HSE06 predicts that a Ge vacancy in Ba₂GeO₄ (P2₁/c) has a (+2/+3) defect level above the top of the valence band of 0.67 eV, a (+2/+3) defect level below the bottom of the conduction band of 5.15 eV, a (+1/+2) defect level above the top of the valence band of 1.53 eV, a (+1/+2) defect level below the bottom of the conduction band of 4.29 eV, a (0/+1) defect level above the top of the valence band of 2.22 eV and a (0/+1) defect level below the bottom of the conduction band of 3.60 eV.